DFT results

| Compound | Space group | Method | Remark | Result |
|---|---|---|---|---|
| wurtzite cadmium(II) selenide | P6_3mc, No. 186 | r²SCAN+D3(BJ) | - | unit cell volume (Z = 2) 113.6 Å³; volume per atom 28.40 Å³ |
| tetragonal ZrAl2Sn | I4/mmm, No. 139 | DFT-r2SCAN | - | cell volume V (Z = 2) 153.2 Å³ |
| tetragonal Sr2HfTiO6 | P4/mmm, No. 123 | DFT-PBEsol | - | volume of the unit cell 128.3 Å³; number of formula units Z 1 |
| tetragonal ordered RbMg0.5Cd0.5Br3 | P4/m, No. 83 | DFT-r2SCAN | - | cell volume V (10 atoms) 314.3 Å³ |
| rhombohedral BiAs (bismuth arsenide) | R3m, No. 160 | PET-MAD-S 1.6 (machine-learned potential) | doubtful: it relaxed to a cell whose proportions differ from the given one's by over 8% | unit cell volume (hexagonal axes) 174.9 Å³; number of atoms in the cell 6; volume per atom 29.14 Å³ |
| tetragonal Ni4PdAlGa2 | P4/mmm, No. 123 | DFT-PBEsol | - | unit-cell volume (8 atoms) 95.52 Å³; volume per atom 11.94 Å³ |
| rhombohedral KAgV2F12 | R-3, No. 148 | DFT-r2SCAN | - | unit cell volume (hexagonal axes) 637.9 Å³; number of atoms in the cell 48; volume per atom 13.29 Å³ |
| alpha-Sr2VO4 | - | rMS-RPBEl | - | volume of the unit cell 189.8 Å³; number of formula units Z 2 |
| MoSi2C3 | I-4m2 | DFT-PBEsol | - | cell volume (Z = 2) 134.0 Å³ |
| Au2AgPd3In2 | C222 | SevenNet-l3i5 (machine-learned potential) | - | unit-cell volume (Z = 2) 283.4 Å³ |
| FeSi-type chromium monosilicide | - | PET-OMat (a learned potential that was trained on PBE), at its own relaxed structure and not DFT's | - | unit cell volume (Z = 4) 96.56 Å³; volume per atom 12.07 Å³ |
| NiPCl8 | F-43m | r²SCAN+rVV10 | - | unit-cell volume (Z = 4) 1082 Å³ |
| Ti3H2Se3 | P-62m | DFT-r2SCAN | - | unit cell volume 107.5 Å³; number of formula units Z 1 |
| orthorhombic WTiCSi | Pmm2, No. 25 | PET-OMat-S (machine-learned potential) | - | unit-cell volume (Z = 1) 53.33 Å³; volume per atom 13.33 Å³ |
| Zr3N4 | P21/m | DFT-PBE | - | cell volume V (14 atoms) 229.6 Å³; volume per atom 16.40 Å³ |
| CsGaBiH | P3m1 | DFT-PBEsol | - | unit cell volume (4 atoms) 116.0 Å³ |